When UBN (space group Cmcm) is calculated with DFT (r2SCAN), the theoretical VBM–CBM gap is 0.0 eV. We ran hybrid DFT (HSE06) on ZrNbSe3Te (space group No. 6) (+3% equibiaxial strain in (001), other strain components zero) and found that its theoretical VBM–CBM gap is 0.0 eV. When Li2Zr2CoIrSn2 (space group No. 115) is calculated with hybrid DFT (HSE06), the theoretical VBM–CBM gap is 1.4 eV. When molybdenum trioxide (MoO3) (space group No. 33) is calculated with GW (G₀W₀@r2SCAN), the theoretical VBM–CBM gap is 3.4 eV. Measurements on MoO3 (Pnma) find an optical gap of 3.0 eV (optical absorption). When AgAlSeS (space group No. 1) is calculated with hybrid DFT (HSE06), the theoretical VBM–CBM gap is 2.9 eV. When Na2CeI6 (space group R-3) is calculated with hybrid DFT (HSE06), the theoretical VBM–CBM gap is 1.9 eV. When SrZrN2 (space group No. 122) is calculated with r2SCANh, the theoretical VBM–CBM gap is 3.3 eV. We ran SG4 on MgHgSe2 (space group No. 166) and found that its theoretical VBM–CBM gap is 0.8 eV. When Y5Zn2Sb (space group No. 140) is calculated with DFT (r2SCAN), the theoretical VBM–CBM gap is 0.0 eV. When Mg9InSn2 (space group No. 123) is calculated with DFT (r2SCAN), the theoretical VBM–CBM gap is 0.0 eV. When LaPt3Al2 (space group P6/mmm) is calculated with DFT (r2SCAN), the theoretical VBM–CBM gap is 0.0 eV. When Ca2ZnBiSb (space group No. 59) is calculated with hybrid DFT (HSE06), the theoretical VBM–CBM gap is 0.3 eV.